{"formula": "K2PbCd2Te4", "sg": "C2/m", "xc": "DFT-r2SCAN", "unit cell volume [Å³]": 646.9, "number of atoms in the cell": 18}
{"formula": "lithium trivanadate", "sg": "P21/m", "xc": "RPBE", "unit cell volume (24 atoms) [Å³]": 302.2}
{"formula": "AgSc2Te3", "sg": "C2/m", "xc": "DFT-r2SCAN", "unit cell volume (24 atoms) [Å³]": 634.6}
{"formula": "SrMgPd2", "sg": "R-3m", "xc": "DFT-PBEsol", "unit cell volume (hexagonal axes) [Å³]": 270.9, "number of formula units Z": 3, "volume per atom [Å³]": 22.58}
{"formula": "Li4RuSi", "sg": "P4/nmm", "xc": "DFT-r2SCAN", "unit cell volume [Å³]": 186.4, "number of formula units Z": 2}
{"formula": "Ba2Pd", "sg": "Pnma", "xc": "DFT-r2SCAN", "unit cell volume [Å³]": 455.5, "number of formula units Z": 4}
{"formula": "Tl2(C3H6)(B12H12)", "sg": "R3", "xc": "r²SCAN+rVV10", "unit cell volume (hexagonal axes, Z = 3) [Å³]": 980.7}
{"formula": "CaNi2Ge2", "sg": "I4/mmm", "xc": "DFT-PBE", "unit cell volume [Å³]": 168.3, "number of atoms in the cell": 10}
{"formula": "RbMgSbBr6", "sg": "P312", "xc": "PET-OMat-S (machine-learned potential)", "unit cell volume [Å³]": 347.7, "number of atoms in the cell": 9}
{"formula": "MgBeCd4Se6", "sg": "P3m1", "xc": "DFT-PBEsol", "unit cell volume (12 atoms) [Å³]": 311.3, "volume per atom [Å³]": 25.94}
{"formula": "IrCo3Ni", "sg": "Cm", "xc": "DFT-r2SCAN", "unit cell volume [Å³]": 117.6, "number of atoms in the cell": 10}
{"formula": "L12 CrPt3", "sg": "Pm-3m", "xc": "r²SCAN+D3", "unit cell volume [Å³]": 58.28, "number of formula units Z": 1}